[SevenNet-0 (machine-learned potential)] trigonal In2 S1 Si1 Te2 (P3m1): unit-cell volume = 165.8 Å³, number of atoms in the cell = 6
[DFT-PBEsol] orthorhombic Al1 Co1 Ta1 (Cmmm): unit-cell volume (12 atoms) = 166.6 Å³
[MACE-MPA-0 (machine-learned potential)] beta-quartz silica: unit-cell volume = 125.9 Å³, number of atoms in the cell = 9
[DFT (r2SCAN)] Cs2SeCl2Br4 (I4/mmm): unit-cell volume (18 atoms) = 616.9 Å³
[DFT (LDA)] cubic Ge1 Si7 (P-43m): unit-cell volume = 159.0 Å³, number of formula units Z = 1
[MACE-MPA-0 (machine-learned potential)] CaTiO3 (R-3): unit-cell volume (hexagonal axes, 30 atoms) = 373.2 Å³, volume per atom = 12.44 Å³
[DFT (r2SCAN)] orthorhombic Bi1 Ca1 Pd1 (Pnma): unit-cell volume = 290.2 Å³, number of formula units Z = 4
[DFT-PBEsol] cubic ordered Si0.625Ge0.375 (P-43m): unit-cell volume = 168.8 Å³, number of atoms in the cell = 8